{"compound": "Cu₂MnCr₂WSr₃", "space_group": "P3̄m1", "method": "r²SCAN", "ΔE vs. competing phases [meV/atom]": 98, "cohesive energy per atom [eV per atom]": 3.43, "DOS at the Fermi level [per eV per atom]": 0.44}
{"compound": "Nb₂SrBa₃O₉", "space_group": "P6₃/m", "method": "r²SCAN", "elastic tensor component C11 [GPa]": 164, "elastic tensor component C12 [GPa]": 76.4, "elastic tensor component C13 [GPa]": 63.0, "elastic tensor component C33 [GPa]": 104, "elastic tensor component C44 [GPa]": 38.2}
{"compound": "Cu₅Pd₆Te", "space_group": "Immm", "method": "r²SCAN", "Fermi-level density of states [per eV per atom]": 0.32}
{"compound": "MoVNbLiB₆", "space_group": "Pnma", "method": "r²SCAN", "average volume per atom [Å³ per atom]": 9.1}
{"compound": "V2MnGa", "space_group": "Immm", "method": "r²SCAN", "reflectivity at 450 nm [%]": 56, "reflectivity at 550 nm [%]": 54, "reflectivity at 633 nm [%]": 53, "reflectivity at 650 nm [%]": 53}
{"compound": "PdCs₄P₂S₈", "space_group": "P1̄", "method": "r2SCAN+rVV10 shifted to the HSE06 gap", "refractive index in the long-wavelength limit": 2.04, "ion-clamped dielectric constant": 4.15, "index of refraction n for 589 nm light": 2.12, "optical birefringence (λ → ∞)": 0.201, "optical birefringence at 589 nm": 0.254, "V-number": 16}
{"compound": "Al₄W₂La", "space_group": "I4/mmm", "method": "HSE06", "elastic stiffness coefficient c33 [GPa]": 345.5, "elastic stiffness coefficient c44 [GPa]": 65.80, "ν (Hill average)": 0.248, "polycrystalline longitudinal elastic wave velocity vl [km s⁻¹]": 5.655, "polycrystalline transverse sound velocity [km s⁻¹]": 3.276, "elastic Debye temperature θD [K]": 413.9}
{"compound": "amorphous Si84Al16 oxynitride with 10% N", "method": "r²SCAN", "remark": "a learned potential made the glass", "static relative permittivity": 4.464}
{"compound": "RuScYSi₂", "space_group": "I4̄m2", "method": "r²SCAN", "Vzz(Ru) [×10²¹ V/m²]": -0.92, "(Vxx − Vyy)/Vzz at the Ru site": 0.00, "size of the Ru NMR quadrupolar coupling CQ [MHz]": 10.3, "Ru NQR frequency ν_NQR (highest line) [MHz]": 3.09, "Vzz(Si) [×10²¹ V/m²]": -2.74, "(Vxx − Vyy)/Vzz at the Si site": 0.13}
{"compound": "SmAsO4", "space_group": "I41/amd", "system": "electrons", "method": "HSE06", "absolute Seebeck coefficient S(T = 600 K) at doping level N = 1e+18 cm⁻³ [uV/K]": -482, "absolute Seebeck coefficient S(T = 600 K) at doping level N = 1e+19 cm⁻³ [uV/K]": -287, "absolute Seebeck coefficient S(T = 600 K) at doping level N = 1e+20 cm⁻³ [uV/K]": -117}
{"compound": "Ti₃PO₂", "space_group": "P3̄m1", "method": "r²SCAN", "average net Bader charge per Ti atom [e]": 1.53, "average net Bader charge per P atom [e]": -1.53, "average net Bader charge per O atom [e]": -1.53}
{"compound": "HfV2", "space_group": "I4122", "method": "r²SCAN", "average interband contribution to Im(ε) in the 800–2500 nm range": 47}
{"compound": "CeScSi", "space_group": "I4/mmm", "method": "r²SCAN", "imaginary part of the interband dielectric function at 0.5 eV": 23, "imaginary part of the interband dielectric function at 0.75 eV": 18, "imaginary part of the interband dielectric function at 1 eV": 21, "imaginary part of the interband dielectric function at 1.25 eV": 21, "imaginary part of the interband dielectric function at 1.5 eV": 20, "imaginary part of the interband dielectric function at 2 eV": 17}
{"compound": "Zn₅Ir₂La", "space_group": "Immm", "method": "r²SCAN", "elastic tensor component C11 [GPa]": 123, "elastic tensor component C12 [GPa]": 56.7, "elastic tensor component C13 [GPa]": 49.9, "elastic tensor component C22 [GPa]": 139, "elastic tensor component C23 [GPa]": 42.4, "elastic tensor component C33 [GPa]": 127}
{"compound": "ScMn₃Cs₂F₁₂", "space_group": "R3̄m", "method": "r2SCAN+U", "Mn–F nearest-neighbor distance [angstrom]": 2.00, "Sc–F nearest-neighbor distance [angstrom]": 2.01, "Cs–F nearest-neighbor distance [angstrom]": 3.27}
{"compound": "orthorhombic RuB₂ (001)/monoclinic AlNbO₄ (201̄) junction", "method": "r2SCAN+rVV10", "remark": "this method failed a lab check: work of separation", "W_sep [J/m²]": 1.09}
{"compound": "ZrScNS", "space_group": "R3m", "method": "r²SCAN", "Sc 3d orbital occupancy per atom": 1.7, "centroid of the occupied Sc 3d PDOS (EF = 0) [eV]": -3.16, "Zr 4d orbital occupancy per atom": 2.6, "centroid of the occupied Zr 4d PDOS (EF = 0) [eV]": -3.86, "N 2p orbital occupancy per atom": 4.1, "centroid of the occupied N 2p PDOS (EF = 0) [eV]": -5.07}
{"compound": "Sc₂CuLiSe₄", "space_group": "I4̄2m", "method": "PBEsol", "total (electronic + ionic) dielectric constant": 9.7}
{"compound": "PtSi/GaAs (001) stack", "method": "r²SCAN", "interface energy [J/m²]": 0.708}
{"compound": "Al₆Ag₂NiMo", "space_group": "Amm2", "system": "6 GPa", "method": "PBEsol", "electronic DOS in a window of about ±0.2 eV centered on the Fermi energy [states/eV per atom]": 0.323}
{"compound": "InZrHf", "space_group": "P6₃/mmc", "method": "PET-OMAD-S (machine-learned potential)", "elastic stiffness coefficient c44 [GPa]": 42.13, "Γ-point frequency of the computational cell's topmost phonon branch [cm⁻¹]": 171.2, "ΔE_mix vs. P63/mmc Zr₂In and P63/mmc Hf₂In [meV/atom]": 3.477, "ν (Hill average)": 0.298, "polycrystalline longitudinal elastic wave velocity vl [km s⁻¹]": 4.093, "polycrystalline transverse sound velocity [km s⁻¹]": 2.194}
{"compound": "Co₅Zr₄Mg", "space_group": "P4/mmm", "method": "r²SCAN", "CIELAB lightness L*": 75, "a* coordinate in CIELAB color space": 0.00, "CIE 1976 b* coordinate": -1, "metric chroma C*ab": 1}
{"compound": "GaRh₂Y₃", "space_group": "P4/mmm", "method": "r²SCAN", "yttrium 4d density of states at the Fermi energy per eV per yttrium atom": 0.38, "rhodium 4d density of states at the Fermi energy per eV per rhodium atom": 0.46, "gallium 4s density of states at the Fermi energy per eV per gallium atom": 0.038, "gallium 4p density of states at the Fermi energy per eV per gallium atom": 0.34}
{"compound": "VCr2Mn", "space_group": "Immm", "method": "r²SCAN", "calculated electronic band gap [eV]": 0.00}
{"compound": "Sc₄Ge₂C", "space_group": "I4/mmm", "method": "r²SCAN", "compression modulus [GPa]": 97}
{"compound": "C10H14N8NiO2", "space_group": "C2/m", "method": "r2SCAN+rVV10", "net magnetic moment μ [μB per atom]": 0.06}
{"compound": "In₃Ir₂Sr₃", "space_group": "C2/m", "method": "r²SCAN", "average net Bader charge per Sr atom [e]": 1.33, "average net Bader charge per Ir atom [e]": -1.17, "average net Bader charge per In atom [e]": -0.55}
{"compound": "CO2", "space_group": "I-42d", "system": "compare: structure", "method": "RPBE against the same structure relaxed again", "RPBE energy above the lower-energy polymorph in the attempt's report [meV/atom]": 671}
{"compound": "La₅Si₂B₈", "space_group": "P4/mbm", "method": "r²SCAN", "optical absorption per unit volume of a small spherical particle in water between 400 and 700 nm [μm²/μm³]": 17, "optical absorption per unit volume of a small spherical particle in water between 700 and 1350 nm [μm²/μm³]": 6.7}
{"compound": "FeMnGe", "space_group": "P3̄m1", "system": "T = 300 K", "method": "r²SCAN", "wavenumber below which vibrational modes carry 50% of the heat current [cm⁻¹]": 76, "wavenumber below which vibrational modes carry 90% of the heat current [cm⁻¹]": 196}
{"compound": "RuMg₂Sc₃", "space_group": "Cmmm", "method": "r²SCAN", "average net Bader charge per Sc atom [e]": 1.24, "average net Bader charge per Mg atom [e]": -0.04, "average net Bader charge per Ru atom [e]": -3.62}
{"compound": "Rh₃MgCa₂", "space_group": "P6₃/mmc", "method": "r²SCAN", "ħω_p (intraband, unscreened) [eV]": 3.67, "lowest principal unscreened plasma frequency [eV]": 1.65, "position of the lowest plasmon resonance [eV]": 7.85, "opaque-surface solar absorptance α_sol [%]": 38, "visible light transmittance of a 10 nm film [%]": 23, "spectral extent of optical hyperbolicity [eV]": 0.00}